Computed values

Calculations on YNiB₂ (space group #38) (under uniaxial strain of +0.75% in the [100] direction) with HSE06 yield a D(E) averaged from about 0.2 eV below to about 0.2 eV above E_F of 0.345 states/eV per atom, a Fermi velocity averaged over the Fermi surface of 4.029 10⁵ m/s, a strain energy of 0.463 meV atom⁻¹ and a σ_uniaxial (tensile > 0) of 1.346 GPa.
Calculations on Mo₂N (space group #166) with r2SCAN yield a D(E) averaged from about 0.2 eV below to about 0.2 eV above E_F of 0.536 states/eV per atom and a Fermi velocity averaged over the Fermi surface of 4.066 10⁵ m/s.
With OFR2, we obtain for PtNi5 (space group P-6m2) a D(E) averaged from about 0.2 eV below to about 0.2 eV above E_F of 1.881 states/eV per atom, a spin polarisation near the Fermi level of -81.38 % and a maximum local spin moment of 0.730 Bohr magnetons.
Calculations on a (112̄0)-oriented surface of TaMoN (space group #160) (5.9-Å-thick slab) with HSE06 yield a D(E) averaged from about 0.2 eV below to about 0.2 eV above E_F of 0.418 states/eV per atom.
With AM05, we obtain for Sr₂NiCuSb₂ (space group #187) a D(E) averaged from about 0.2 eV below to about 0.2 eV above E_F of 0.548 states/eV per atom.
Calculations on MgGeN2 (space group P63/mmc) (on the lattice of FeGeN2) with SCAN yield a D(E) averaged from about 0.2 eV below to about 0.2 eV above E_F of 0.602 states/eV per atom.
Calculations on Zr3O (space group R-3c) with HISS yield a D(E) averaged from about 0.2 eV below to about 0.2 eV above E_F of 0.233 states/eV per atom.
With rMS-RPBEl, we obtain for L12 TiPd₃ a D(E) averaged from about 0.2 eV below to about 0.2 eV above E_F of 0.417 states/eV per atom and a Fermi velocity averaged over the Fermi surface of 2.445 10⁵ m/s.
Calculations on Zr₂CO (space group #123) with r2SCAN yield a D(E) averaged from about 0.2 eV below to about 0.2 eV above E_F of 0.356 states/eV per atom and a Fermi velocity averaged over the Fermi surface of 7.599 10⁵ m/s.
With AM05, we obtain for Nb2Mo5 (space group I4/mmm) a D(E) averaged from about 0.2 eV below to about 0.2 eV above E_F of 0.538 states/eV per atom.
Calculations on Ti₂ZrRuN₄ (space group #187) (at the lattice parameters of Ti₂MoRuN₄) with PBEsol yield a D(E) averaged from about 0.2 eV below to about 0.2 eV above E_F of 0.546 states/eV per atom.
Calculations on ScPd₆Sb (space group #123) with HSE06 yield a D(E) averaged from about 0.2 eV below to about 0.2 eV above E_F of 0.294 states/eV per atom.